| crystal | symmetry | system | functional | computed band gap [eV] |
|---|---|---|---|---|
| Th₂NAsO | P3m1 | - | HISS | 1.76 |
| Ag(HF)(NO₃) | P2₁2₁2₁ | - | HSE | 3.83 |
| Cs₂CN₂ | Immm | - | r²SCAN+rVV10 | 2.59 |
| C₅H₄N₂O₂ | P2₁/m | under an applied pressure of 1 GPa | HSE06+D3(BJ) | 4.34 |
| Ta5NbC3 | P3m1 | - | HSE | 0.00 |
| K₄U₃TiN₈ | C2 | - | r²SCAN | 0.59 |
| AlNbO₄ | P2/c | - | B3PW91 | 5.04 |
| ZrRh₂Pd | P4/mmm | using the TiRh₂Pd cell parameters | LAK | 0.00 |
| PdCu8 | I4/mmm | - | r²SCAN | 0.00 |
| BaAgF₄ | C2/c | - | HSE | 2.83 |
| tephroite (Mn₂SiO₄) | - | - | r²SCAN+U | 2.80 |
| Ge₃SnSe₂Te₂ | P4mm | - | HSE | 0.57 |